DFT results

At the r2SCAN meta-GGA level, Pt<sub>2</sub>PdB [Imma, orthorhombic] shows a cell volume (16 atoms) of 216.6 Å³.